Within r²SCAN+rVV10, NaSrTbCl6 (P-31c) is found to have an energy spacing of the two uppermost valence bands of 0.00 eV.
Within r²SCAN+rVV10, CrO3 (Amm2) is found to have an energy spacing of the two uppermost valence bands of 0.44 eV.
Within DFT-r2SCAN, Ag9GaSe6 (P2_13) is found to have an energy spacing of the two uppermost valence bands of 0.00 eV.
PHS2 (Pna2_1) was studied in r²SCAN+rVV10, where its energy spacing of the two uppermost valence bands equals 0.00 eV.
Na4CdTeO6 (C2) was studied in DFT-r2SCAN, where its energy spacing of the two uppermost valence bands equals 0.01 eV.
Cd(CH4N2S)2(SCN)2·2H2O (P-1) was studied in r²SCAN+rVV10, where its energy spacing of the two uppermost valence bands equals 0.23 eV.
Within DFT-r2SCAN, Mg2(OH)3Cl (Pnma) is found to have an energy spacing of the two uppermost valence bands of 0.00 eV.
Within DFT-r2SCAN, Cs4Zn2PbGe (Amm2) is found to have an energy spacing of the two uppermost valence bands of 0.59 eV.
Ca2MgSi2O7 (P-421m) was studied in DFT-r2SCAN, where its energy spacing of the two uppermost valence bands equals 0.00 eV.
AgC2N3 (P3_121) was studied in r²SCAN+rVV10, where its energy spacing of the two uppermost valence bands equals 0.00 eV.
Within r²SCAN+rVV10, Zn2SiTe4 (I-42m) is found to have an energy spacing of the two uppermost valence bands of 0.00 eV.
NaPrW2O8 (C2/m) was studied in DFT-r2SCAN, where its energy spacing of the two uppermost valence bands equals 0.02 eV.
Ag2TaNbO6 (P4/mmm) was studied in DFT-r2SCAN, where its energy spacing of the two uppermost valence bands equals 0.09 eV.
Nb2FeNiSn2 (I-42d) was studied in DFT-r2SCAN, where its energy spacing of the two uppermost valence bands equals 0.00 eV.
Within DFT-r2SCAN, Ca2LaSbO6 (R-3) is found to have an energy spacing of the two uppermost valence bands of 0.06 eV.
BaYAlTe4 (P2_1/m) was studied in r²SCAN+rVV10, where its energy spacing of the two uppermost valence bands equals 0.41 eV.